Within the study of doping limits (r2SCAN, against HSE06's band edges), barium antimonate in P-31m is found to have a n-type doping limit below the conduction-band bottom of -0.79 eV and a p-type doping limit above the valence-band top of 1.25 eV.

defect chalcopyrite mercury gallium telluride in I-4 was studied in the study of doping limits (r2SCAN, against HSE06's band edges), where its n-type doping limit below the conduction-band bottom equals 0.19 eV and its p-type doping limit above the valence-band top equals 0.25 eV.